We ran GGA-PBEsol on rhombohedral Cu1 F6 Ni1 [R-3] and found that its magnetic moment per formula unit is 1.00 μB.

We ran r²SCAN on orthorhombic Cs1 Ge2 Pt2 [Fmmm] and found that its magnetic moment per formula unit is 0.00 μB.

When monoclinic Bi3 Fe4 O12 Y1 [Pm] is calculated with r2SCAN+U, the magnetic moment per formula unit is 0.00 μB.

We ran HSE on perovskite MgGeO3 [Pnma] and found that its magnetic moment per formula unit is 0.00 μB.

We ran WC on cubic F6 K2 Mo1 Na1 [Fm-3m] and found that its magnetic moment per formula unit is 3.0 μB.

We ran r2SCAN+U on monoclinic Cr1 K1 O12 P4 [C2/m] and found that its magnetic moment per formula unit is 3.00 μB.

We ran r²SCAN on Li2CuW2O8 [P-1] (remark: other calculations of this phase find no net moment) and found that its magnetic moment per formula unit is 1.00 μB.

We ran r²SCAN on tetragonal C2 Si1 Th1 [I-42d] and found that its magnetic moment per formula unit is 0.00 μB.

When orthorhombic Mn1 Rh1 Si1 [Pnma] is calculated with r²SCAN, the magnetic moment per formula unit is 3.83 μB.

We ran r²SCAN on tetragonal Ba4 Ge1 Mn4 Sn3 [I4mm] (remark: not the ground state) and found that its magnetic moment per formula unit is 19.31 μB.

We ran r²SCAN on hexagonal Ga1 La1 Mg1 [P-62m] and found that its magnetic moment per formula unit is 0.00 μB.

We ran HSE on rhombohedral Al3 Mo1 O6 [R-3] and found that its magnetic moment per formula unit is 0.00 μB.

When tetragonal Al1 Ir1 La1 [P4/nmm] is calculated with r²SCAN, the magnetic moment per formula unit is 0.00 μB.

We ran DFT-LDA on trigonal S6 Se4 Sn4 V1 [P3m1] (remark: another spin order may be lower) and found that its magnetic moment per formula unit is 1.09 μB.

We ran r2SCAN+rVV10 on tetragonal Au1 In5 S4 Se4 [P-42m] and found that its magnetic moment per formula unit is 0.00 μB.

We ran r2SCANh on triclinic Bi7 In8 O24 Pr1 [P1] (remark: 4f moments left out) and found that its magnetic moment per formula unit is 0.00 μB.

When FeWO4Cl [P4/nmm] is calculated with r2SCAN+rVV10+SOC (remark: not the ground state), the magnetic moment per formula unit is 5.00 μB.

We ran r2SCAN+rVV10 on orthorhombic Br4 Li2 Sr1 [Pnma] and found that its magnetic moment per formula unit is 0.00 μB.

We ran r²SCAN on rhombohedral Ac1 K1 O2 [R-3m] and found that its magnetic moment per formula unit is 0.00 μB.

We ran LDA+U on Zn5NiV4O16 [C2/m] (remark: another spin order may be lower) and found that its magnetic moment per formula unit is 2.00 μB.

When monoclinic Li2 O12 P4 Sr1 [C2] is calculated with GGA-PBEsol, the magnetic moment per formula unit is 0.00 μB.

When monoclinic B8 Cr1 Fe1 [P21/c] is calculated with r²SCAN, the magnetic moment per formula unit is 0.00 μB.

We ran r2SCAN+U on rhombohedral Bi2 Ni2 O7 [R-3m] and found that its magnetic moment per formula unit is 3.05 μB.

When monoclinic Cu1 O12 P4 Zn1 [C2/c] is calculated with r2SCAN+U, the magnetic moment per formula unit is 0.00 μB.